Calculated properties

Calculations on an O-site vacancy in CdAg<sub>2</sub>O<sub>4</sub> [I4<sub>1</sub>/a] with r2SCAN with HSE06 band edges yield a zero-phonon line for hole capture in charge state 0 of 1.11 eV, a Franck-Condon shift d<sub>FC</sub> for capture of a hole by a center of charge 0 of 0.14 eV, a free-to-bound emission peak (radiative hole capture, initial q = 0) of 0.97 eV and a PL band width W(300 K) for hole capture by the 0 state of 0.20 eV.

Calculations on S replacing F in trigonal YOF with r2SCAN with HSE06 band edges (remark: further charges may be stable) yield a zero-phonon line for electron capture in charge state 0 of 4.50 eV, a reorganisation energy λ for electron capture by a centre of charge 0 of 1.20 eV, a mean phonon energy ħω for electron capture at q = 0 of 52 meV, a Huang–Rhys factor S (lower bound, electron capture, q = 0) of 23.1, a classical nonradiative multiphonon (NMP) barrier for electron capture in charge state 0 of 2.28 eV and an emission peak energy for radiative electron capture in charge state 0 of 3.30 eV.

Calculations on a Fe-site vacancy in zuktamrurite (FeP<sub>2</sub>) with r2SCAN with HSE06 band edges (remark: further charges may be stable) yield a zero-phonon line for electron capture in charge state +1 of 0.90 eV, a reorganisation energy λ for electron capture by a centre of charge +1 of 0.17 eV, a mean phonon energy ħω for electron capture at q = +1 of 46 meV, a Huang–Rhys factor S (lower bound, electron capture, q = +1) of 3.8, a classical nonradiative multiphonon (NMP) barrier for electron capture in charge state +1 of 0.76 eV and an emission peak energy for radiative electron capture in charge state +1 of 0.73 eV.

With r2SCAN+rVV10 with HSE06 band edges, we obtain for O replacing F in BiCa<sub>2</sub>F [P2<sub>1</sub>/c] (remark: further charges may be stable) a zero-phonon line for electron capture in charge state 0 of 1.34 eV, a reorganisation energy λ for electron capture by a centre of charge 0 of 0.53 eV, a mean phonon energy ħω for electron capture at q = 0 of 24 meV, a Huang–Rhys factor S (lower bound, electron capture, q = 0) of 22.2, a classical nonradiative multiphonon (NMP) barrier for electron capture in charge state 0 of 0.30 eV and an emission peak energy for radiative electron capture in charge state 0 of 0.80 eV.

Calculations on Cr replacing Mg in post-perovskite MgGeO<sub>3</sub> [Cmcm] with r2SCAN with HSE06 band edges (remark: further charges may be stable) yield a zero-phonon line for electron capture in charge state +2 of 3.75 eV, a reorganisation energy λ for electron capture by a centre of charge +2 of 1.70 eV, a mean phonon energy ħω for electron capture at q = +2 of 54 meV, a Huang–Rhys factor S (lower bound, electron capture, q = +2) of 31.8, a classical nonradiative multiphonon (NMP) barrier for electron capture in charge state +2 of 0.62 eV and an emission peak energy for radiative electron capture in charge state +2 of 2.05 eV.

Calculations on interstitial H in Tc3Se4I [P21/c] with r2SCAN+rVV10 with HSE06 band edges yield a zero-phonon line for hole capture in charge state 0 of 1.12 eV, a Franck-Condon shift d<sub>FC</sub> for capture of a hole by a center of charge 0 of 0.69 eV, a ⟨ħω⟩ (h⁺ capture, initial q = 0) of 25 meV, a lower-bound Huang-Rhys factor for capture of a hole by the defect with charge 0 of 27.8 and a classical energy barrier for hole capture by multiphonon emission at charge 0 of 0.07 eV.

With r2SCAN with HSE06 band edges, we obtain for S on As's site in MgAs2 [I4122] a zero-phonon line for hole capture in charge state 0 of 1.17 eV, a Franck-Condon shift d<sub>FC</sub> for capture of a hole by a center of charge 0 of 0.63 eV, a ⟨ħω⟩ (h⁺ capture, initial q = 0) of 13 meV, a lower-bound Huang-Rhys factor for capture of a hole by the defect with charge 0 of 47.6, a classical energy barrier for hole capture by multiphonon emission at charge 0 of 0.12 eV and a free-to-bound emission peak (radiative hole capture, initial q = 0) of 0.54 eV.

Calculations on S replacing Cl in C<sub>13</sub>H<sub>11</sub>ClCuN<sub>3</sub> [Cmc2<sub>1</sub>] with r2SCAN+rVV10 with HSE06 band edges (remark: further charges may be stable) yield a zero-phonon line for hole capture in charge state -1 of 1.71 eV, a Franck-Condon shift d<sub>FC</sub> for capture of a hole by a center of charge -1 of 0.23 eV, a ⟨ħω⟩ (h⁺ capture, initial q = -1) of 80 meV, a classical energy barrier for hole capture by multiphonon emission at charge -1 of 2.45 eV, a free-to-bound emission peak (radiative hole capture, initial q = -1) of 1.49 eV and a PL band width W(300 K) for hole capture by the -1 state of 0.33 eV.

With r2SCAN+rVV10 with HSE06 band edges, we obtain for an O-site vacancy in anti-Ruddlesden-Popper Ba<sub>4</sub>Sb<sub>2</sub>O (remark: further charges may be stable; The perfect crystal gains by a distortion that a defect or a carrier set off in another calculation, so it is probably unstable at 0 K, and these numbers are for the undistorted form) a zero-phonon line for electron capture in charge state +2 of 0.95 eV, a reorganisation energy λ for electron capture by a centre of charge +2 of 0.34 eV, a mean phonon energy ħω for electron capture at q = +2 of 15 meV, a Huang–Rhys factor S (lower bound, electron capture, q = +2) of 21.8, a classical nonradiative multiphonon (NMP) barrier for electron capture in charge state +2 of 0.28 eV and an emission peak energy for radiative electron capture in charge state +2 of 0.62 eV.

With r2SCAN+rVV10 with HSE06 band edges, we obtain for Fe replacing In in InBiSe<sub>3</sub> [R3m] a zero-phonon line for hole capture in charge state -1 of 0.64 eV, a Franck-Condon shift d<sub>FC</sub> for capture of a hole by a center of charge -1 of 0.16 eV, a free-to-bound emission peak (radiative hole capture, initial q = -1) of 0.48 eV and a PL band width W(300 K) for hole capture by the -1 state of 0.21 eV.

With r2SCAN with HSE06 band edges, we obtain for Al vacancy in Ag2Al2TeS3 [C2] a zero-phonon line for hole capture in charge state -2 of 1.38 eV, a Franck-Condon shift d<sub>FC</sub> for capture of a hole by a center of charge -2 of 0.16 eV, a free-to-bound emission peak (radiative hole capture, initial q = -2) of 1.23 eV and a PL band width W(300 K) for hole capture by the -2 state of 0.21 eV.

With r2SCAN+rVV10 with HSE06 band edges, we obtain for C replacing P in ZnSr<sub>2</sub>P<sub>2</sub> [Cmc2<sub>1</sub>] (Wyckoff site 4a, x = 0, y = 0.17, z = 0.72) a zero-phonon line for electron capture in charge state 0 of 1.12 eV, a reorganisation energy λ for electron capture by a centre of charge 0 of 0.36 eV, a mean phonon energy ħω for electron capture at q = 0 of 23 meV, a Huang–Rhys factor S (lower bound, electron capture, q = 0) of 15.4, a classical nonradiative multiphonon (NMP) barrier for electron capture in charge state 0 of 0.40 eV and an emission peak energy for radiative electron capture in charge state 0 of 0.76 eV.

With r2SCAN+rVV10 with HSE06 band edges, we obtain for Se vacancy in SbAs3Se6 [P21/m] (site 2e at 0.98 0.25 0.63) (remark: further charges may be stable) a zero-phonon line for electron capture in charge state +1 of 0.62 eV, a reorganisation energy λ for electron capture by a centre of charge +1 of 0.46 eV, a mean phonon energy ħω for electron capture at q = +1 of 12 meV, a Huang–Rhys factor S (lower bound, electron capture, q = +1) of 38.5 and a classical nonradiative multiphonon (NMP) barrier for electron capture in charge state +1 of 0.01 eV.

Calculations on F replacing O in nordenskiöldine (CaSnB<sub>2</sub>O<sub>6</sub>) with r2SCAN with HSE06 band edges yield a zero-phonon line for hole capture in charge state -1 of 4.22 eV, a Franck-Condon shift d<sub>FC</sub> for capture of a hole by a center of charge -1 of 1.45 eV, a ⟨ħω⟩ (h⁺ capture, initial q = -1) of 64 meV, a lower-bound Huang-Rhys factor for capture of a hole by the defect with charge -1 of 22.5, a classical energy barrier for hole capture by multiphonon emission at charge -1 of 1.33 eV and a free-to-bound emission peak (radiative hole capture, initial q = -1) of 2.78 eV.

Calculations on C on N's site in BeGeN2 [Pna21] (site 4a at 0.09 0.63 0.39) with r2SCAN with HSE06 band edges yield a zero-phonon line for electron capture in charge state 0 of 3.44 eV, a reorganisation energy λ for electron capture by a centre of charge 0 of 0.83 eV, a mean phonon energy ħω for electron capture at q = 0 of 84 meV, a Huang–Rhys factor S (lower bound, electron capture, q = 0) of 9.9, a classical nonradiative multiphonon (NMP) barrier for electron capture in charge state 0 of 2.04 eV and an emission peak energy for radiative electron capture in charge state 0 of 2.61 eV.

With r2SCAN with HSE06 band edges, we obtain for Li replacing Mg in Zn<sub>2</sub>MgO<sub>3</sub> [Imm2] (remark: further charges may be stable) a zero-phonon line for electron capture in charge state 0 of 2.31 eV, a reorganisation energy λ for electron capture by a centre of charge 0 of 0.69 eV, a mean phonon energy ħω for electron capture at q = 0 of 52 meV, a Huang–Rhys factor S (lower bound, electron capture, q = 0) of 13.3, a classical nonradiative multiphonon (NMP) barrier for electron capture in charge state 0 of 0.95 eV and an emission peak energy for radiative electron capture in charge state 0 of 1.62 eV.